According to DFT-r2SCAN, a (0001)-oriented rhombohedral AgBiSe2 surface in R-3m (outermost layer half a layer of Ag, subsurface Se, from the bulk band edges) has a surface electron affinity of 4.29 eV.